Calculated properties

1. Zn3CdS4 (I-42m): r2SCAN+rVV10 unit cell volume 330.1 Å³, number of atoms in the cell 16, volume per atom 20.63 Å³
2. Co3Fe5 (Im-3m): PBEsol unit-cell volume (16 atoms) 175.8 Å³, volume per atom 10.99 Å³
3. PtCu4 (R-3m): LDA volume of the unit cell (hexagonal axes) 179.1 Å³, number of atoms in the cell 15, volume per atom 11.94 Å³
4. CuHf3N2 (P63/mmc): r2SCAN unit cell volume 165.1 Å³, number of formula units Z 2
5. Au2InBSe4 (I-4): PET-OMat-S (machine-learned potential) unit cell volume (Z = 2) 381.3 Å³, volume per atom 23.83 Å³
6. B2NP (Amm2): PBE+D3 volume of the conventional unit cell (8 atoms) 85.91 Å³
7. C4H3N3 (Pc): HSE06+D3(BJ) unit-cell volume 217.2 Å³, number of atoms in the cell 20
8. Au3Co2NiO6 (C2/m): r2SCAN+rVV10 (remark: not the ground state) conventional cell volume 263.5 Å³, number of formula units Z 2
9. TiNbB2 (Amm2): MACE-MPA-0 (machine-learned potential) unit cell volume 88.43 Å³, number of atoms in the cell 8
10. NbRu2In (Fm-3m): optPBE-vdW volume of the unit cell 261.5 Å³, number of formula units Z 4
11. C15 Laves phase Mg2Ce: r2SCAN volume of the unit cell 663.6 Å³, number of formula units Z 8
12. zinc-blende SnGe: GFN1-xTB (tight binding) volume of the conventional unit cell 226.2 Å³, number of atoms in the cell 8
13. LiMgRh8Zn2Ga4 (I4/mmm): r2SCAN volume of the conventional unit cell (Z = 2) 428.7 Å³, volume per atom 13.40 Å³
14. rock-salt ScAs (Fm-3m): r2SCAN volume of the unit cell (8 atoms) 164.1 Å³, volume per atom 20.51 Å³
15. PbSn3Te4 (Pm-3m): LDA conventional cell volume 245.3 Å³, number of formula units Z 1
16. LaScNi2Sn2 (P-3m1): OFR2 unit-cell volume 122.8 Å³, number of formula units Z 1
17. Si3C (P3m1): LDA volume of the conventional unit cell (Z = 1) 57.20 Å³, volume per atom 14.30 Å³
18. Ag2La4As4SO (Cm): SevenNet-0 (machine-learned potential) volume of the unit cell 596.2 Å³, number of atoms in the cell 24
19. Al3GaAs4 (P-3m1): PBEsol conventional cell volume 147.0 Å³, number of formula units Z 1
20. barium hexafluoroplumbate (BaPbF6) (R-3): r2SCAN volume of the unit cell (hexagonal axes) 361.2 Å³, number of atoms in the cell 24, volume per atom 15.05 Å³
21. zinc-blende ZnTe: PBE conventional cell volume (Z = 4) 234.3 Å³, volume per atom 29.29 Å³
22. NaInCr2O8 (C2/m): r2SCAN cell volume V 343.0 Å³, number of formula units Z 2
23. RhBaSi2 (R-3m): SOGGA11 unit-cell volume (hexagonal axes) 267.4 Å³, number of atoms in the cell 12, volume per atom 22.29 Å³
24. MgNaSb (Cmc21): MACE-MPA-0 (machine-learned potential) volume of the unit cell (Z = 4) 393.4 Å³, volume per atom 32.78 Å³
25. germanium disulfide (GeS2) (Pa-3): vdW-DF-cx unit-cell volume (Z = 4) 220.9 Å³
26. NaRhSe2 (R3m): HSE06 cell volume (hexagonal axes, 12 atoms) 265.7 Å³
27. lonsdaleite silicon: PBE unit cell volume (4 atoms) 82.01 Å³, volume per atom 20.50 Å³
28. Al3CuPt (P3m1): r2SCAN unit cell volume 77.02 Å³, number of atoms in the cell 5, volume per atom 15.40 Å³
29. calcium nitride chloride (Ca2NCl) (R-3m): PET-OMat-S+D3(BJ) (machine-learned potential) volume of the conventional unit cell (hexagonal axes, Z = 3) 222.7 Å³
30. ZnRhZr (Cmcm): r2SCAN volume of the unit cell 201.5 Å³, number of atoms in the cell 12
31. Ga2NAs (P3m1): HSE06 unit cell volume 66.86 Å³, number of atoms in the cell 4, volume per atom 16.72 Å³
32. scheelite-type lead tungstate: PBEsol unit cell volume (24 atoms) 356.2 Å³, volume per atom 14.84 Å³